Q: What does r2SCAN+rVV10 shifted to the HSE06 gap give for Rb2CaPaS4 (P2/m)?
A: The static refractive index n(0) is 2.06, the high-frequency dielectric constant is 4.22, the 589 nm refractive index is 2.16, the long-wavelength Δn is 0.097, the birefringence at 589 nm is 0.137 and the absorption threshold for vertical transitions at α = 1 μm⁻¹ is 2.35 eV.

Q: What does r2SCAN+rVV10 shifted to the HSE06 gap give for DyYGeCl2 (P3m1)?
A: The static refractive index n(0) is 3.38, the high-frequency dielectric constant is 11.5, the 589 nm refractive index is 2.23, the long-wavelength Δn is 1.046, the birefringence at 589 nm is 1.116 and the absorption threshold for vertical transitions at α = 1 μm⁻¹ is 0.94 eV.

Q: What does r2SCAN shifted to the HSE06 gap give for orthorhombic B4CaSe7 (No. 31)?
A: The static refractive index n(0) is 2.59, the high-frequency dielectric constant is 6.71, the 589 nm refractive index is 2.73, the long-wavelength Δn is 0.047, the birefringence at 589 nm is 0.057 and the Vd is 15.

Q: What does r2SCAN+U shifted to the HSE06 gap give for monoclinic Cl7Rb3U (No. 8)?
A: The static refractive index n(0) is 1.62, the high-frequency dielectric constant is 2.64, the 589 nm refractive index is 1.65, the long-wavelength Δn is 0.022, the birefringence at 589 nm is 0.027 and the Vd is 33.

Task: estimate the r2SCAN+U shifted to the HSE06 gap result for triclinic AlLi5Ni4O10 (No. 1).
Answer: static refractive index n(0) 2.29, high-frequency dielectric constant 5.23, 589 nm refractive index 2.53, long-wavelength Δn 0.377, birefringence at 589 nm 0.494 and absorption threshold for vertical transitions at α = 1 μm⁻¹ 2.48 eV

Task: estimate the r2SCAN+rVV10 shifted to the HSE06 gap result for Ba5Sb2OS (P4/mmm).
Answer: static refractive index n(0) 2.67, high-frequency dielectric constant 7.15, 589 nm refractive index 3.21, long-wavelength Δn 0.000, birefringence at 589 nm 0.172 and absorption threshold for vertical transitions at α = 1 μm⁻¹ 1.18 eV

Task: estimate the r2SCAN shifted to the HSE06 gap result for cubic Be2CsH5 (No. 213).
Answer: static refractive index n(0) 1.71, high-frequency dielectric constant 2.91, 589 nm refractive index 1.73, Vd 37, absorption threshold for vertical transitions at α = 1 μm⁻¹ 6.39 eV and calculated absorption onset relative to the band gap 0.04 eV

Q: What does r2SCAN+rVV10 shifted to the HSE06 gap give for Tl2Ag2USe4 (C2/m)?
A: The static refractive index n(0) is 2.87, the high-frequency dielectric constant is 8.24, the 589 nm refractive index is 3.23, the long-wavelength Δn is 0.112, the birefringence at 589 nm is 0.186 and the absorption threshold for vertical transitions at α = 1 μm⁻¹ is 1.86 eV.

Q: What does r2SCAN shifted to the HSE06 gap give for CdVO3Cl (Pnma)?
A: The static refractive index n(0) is 2.00, the high-frequency dielectric constant is 4.02, the 589 nm refractive index is 2.07, the long-wavelength Δn is 0.095, the birefringence at 589 nm is 0.099 and the Vd is 22.

Task: estimate the r2SCAN shifted to the HSE06 gap result for orthorhombic O7RhSbY2 (No. 74).
Answer: static refractive index n(0) 2.10, high-frequency dielectric constant 4.41, 589 nm refractive index 2.16, long-wavelength Δn 0.062, birefringence at 589 nm 0.081 and Vd 25

Task: estimate the r2SCAN shifted to the HSE06 gap result for cubic B6Cs2H6 (No. 225).
Answer: static refractive index n(0) 1.73, high-frequency dielectric constant 3.00, 589 nm refractive index 1.77, Vd 31, absorption threshold for vertical transitions at α = 1 μm⁻¹ 5.34 eV and calculated absorption onset relative to the band gap 0.14 eV

Q: What does r2SCAN+rVV10 shifted to the HSE06 gap give for monoclinic C4H2CsN3O4 (No. 14)?
A: The static refractive index n(0) is 1.70, the high-frequency dielectric constant is 2.90, the 589 nm refractive index is 1.73, the long-wavelength Δn is 0.347, the birefringence at 589 nm is 0.374 and the Vd is 36.

Q: What does r2SCAN shifted to the HSE06 gap give for orthorhombic MoNa2O8PY (No. 73)?
A: The static refractive index n(0) is 1.73, the high-frequency dielectric constant is 3.01, the 589 nm refractive index is 1.76, the long-wavelength Δn is 0.046, the birefringence at 589 nm is 0.049 and the Vd is 39.

Q: What does r2SCAN+rVV10 shifted to the HSE06 gap give for orthorhombic Rb2S2SeTi (No. 63)?
A: The static refractive index n(0) is 2.29, the high-frequency dielectric constant is 5.22, the 589 nm refractive index is 2.84, the long-wavelength Δn is 0.297, the birefringence at 589 nm is 1.275 and the absorption threshold for vertical transitions at α = 1 μm⁻¹ is 2.05 eV.

Task: estimate the r2SCAN shifted to the HSE06 gap + SOC result for Pb4HgBr8 (C2/m).
Answer: static refractive index n(0) 2.26, high-frequency dielectric constant 5.11, 589 nm refractive index 2.51, long-wavelength Δn 0.064, birefringence at 589 nm 0.120 and absorption threshold for vertical transitions at α = 1 μm⁻¹ 2.16 eV

Q: What does r2SCAN+U shifted to the HSE06 gap give for triclinic Fe2Mo3NaO12 (No. 2)?
A: The static refractive index n(0) is 2.11, the high-frequency dielectric constant is 4.45, the 589 nm refractive index is 2.12, the long-wavelength Δn is 0.077, the birefringence at 589 nm is 0.080 and the absorption threshold for vertical transitions at α = 1 μm⁻¹ is 1.08 eV.